Calculated properties

CaCu₂ZnAl [Imm2]
functional: r2SCAN meta-GGA
minimum Cu–Al interatomic distance: 2.43 Å
minimum Cu–Zn interatomic distance: 2.45 Å
minimum Ca–Cu interatomic distance: 3.07 Å